Simulation summary

| Compound | Functional | Remark | Schottky barrier Φ$_n$ [eV] | Schottky barrier Φ$_p$ [eV] |
|---|---|---|---|---|
| AuIn$_2$/InGaAs$_2$(001) metal-semiconductor junction | r²SCAN with HSE06 band edges | this method failed its lab check | 0.10 | 0.42 |